Simulation summary

According to r²SCAN+rVV10, BaRuGe (P4/nmm) has a unit cell volume (6 atoms) of 151.5 Å³.
According to DFT (r2SCAN), Ba3PH3 (R-3c, #167) has a unit cell volume (hexagonal axes, 42 atoms) of 1099 Å³.
According to MACE-MPA-0 (machine-learned potential), Zr3SnO8 (Immm) has a unit cell volume (24 atoms) of 317.0 Å³.
According to N12, PbCd3S3Se (R3m, #160) has a unit cell volume (hexagonal axes) of 670.7 Å³ and a number of atoms in the cell of 24.
At the r²SCAN+rVV10 level, Sr3PBr3 (I4132) shows a unit cell volume (56 atoms) of 1897 Å³.
According to DFT (r2SCAN), Na3Fe2S4 (I222, #23) has a unit cell volume (Z = 2) of 438.3 Å³.
At the PET-OMat-S (machine-learned potential) level, Fe3Co4 (R-3m) shows a unit cell volume (hexagonal axes, 21 atoms) of 236.2 Å³.
According to hybrid DFT (HSE06), Y3InO5S (R3m, #160) has a unit cell volume (hexagonal axes, Z = 3) of 458.1 Å³ and a volume per atom of 15.27 Å³.
At the DFT-LDA level, 3R-MoSe2 shows a unit cell volume (hexagonal axes, Z = 3) of 173.5 Å³.
At the DFT (r2SCAN) level, Cs2Ga2As2O (C2/m, #12) shows a unit cell volume of 374.1 Å³, a number of formula units Z of 2 and a volume per atom of 26.72 Å³.
According to hybrid DFT (HSE06), BaGaAlTe4 (P4/nbm) has a unit cell volume of 497.4 Å³, a number of formula units Z of 2 and a volume per atom of 35.53 Å³.
According to HSEsol, Ba2SbCl (R-3m, #166) has a unit cell volume (hexagonal axes) of 465.1 Å³ and a number of atoms in the cell of 12.
At the DFT (PBEsol) level, Ag2AlInSTe3 (P1, #1) shows a unit cell volume of 230.7 Å³ and a number of formula units Z of 1.
According to DFT (PBEsol), TiPd4 (I4/m) has a unit cell volume of 145.9 Å³ and a number of atoms in the cell of 10.
According to MACE-MPA-0 (machine-learned potential), Pb2BiVO6 (P4/mmm) (remark: not the ground state) has a unit cell volume (Z = 1) of 147.7 Å³.
According to r²SCAN+rVV10, Sr2AuBi2 (C2/m, #12) has a unit cell volume (20 atoms) of 631.2 Å³.
According to DFT (PBE), Ni4SiGe3 (Pm, #6) has a unit cell volume (8 atoms) of 107.2 Å³.
According to AM05, Mn2PtNi5 (P4/mmm, #123) has a unit cell volume of 91.26 Å³ and a number of atoms in the cell of 8.
According to DFT (r2SCAN), emplectite BiCuS2 has a unit cell volume (16 atoms) of 352.0 Å³ and a volume per atom of 22.00 Å³.
At the DFT (PBEsol) level, InGaNAs (Pm, #6) shows a unit cell volume of 306.1 Å³ and a number of formula units Z of 4.
At the r²SCAN+D3(BJ) level, LaHF2 (R3m) shows a unit cell volume (hexagonal axes) of 153.3 Å³, a number of atoms in the cell of 12 and a volume per atom of 12.78 Å³.
At the DFT (r2SCAN) level, Y2NiSb (Amm2) shows a unit cell volume (Z = 2) of 191.4 Å³.
According to DFT (r2SCAN), SrY3Te4 (Pm-3m, #221) has a unit cell volume (Z = 1) of 246.6 Å³.
At the r²SCAN+rVV10 level, SiTeS (P-1) shows a unit cell volume of 179.2 Å³ and a number of formula units Z of 2.
At the DFT (PBEsol) level, rosiaite (PbSb2O6) shows a unit cell volume (Z = 1) of 131.3 Å³.
At the DFT (PBEsol) level, Hf3ZrSe8 (Amm2) shows a unit cell volume (24 atoms) of 552.8 Å³.
According to DFT (r2SCAN), Ca3La4Rh3 (I-43d, #220) has a unit cell volume of 1140 Å³, a number of formula units Z of 4 and a volume per atom of 28.50 Å³.
According to hybrid DFT (HSE06), Cu3VS3Se (R3m) has a unit cell volume (hexagonal axes, 24 atoms) of 500.8 Å³.
At the DFT (r2SCAN) level, NbCo (R-3m, #166) shows a unit cell volume (hexagonal axes) of 1101 Å³ and a number of formula units Z of 39.
According to DFT (PBEsol), EuAgSeF (P4/nmm, #129) has a unit cell volume of 150.3 Å³ and a number of formula units Z of 2.
According to DFT (r2SCAN), Ti2NbRu6Al3 (P-3m1) has a unit cell volume of 169.1 Å³ and a number of formula units Z of 1.
At the DFT (PBEsol) level, Pb3Hf2ZrO9 (P3m1) shows a unit cell volume of 215.0 Å³, a number of formula units Z of 1 and a volume per atom of 14.33 Å³.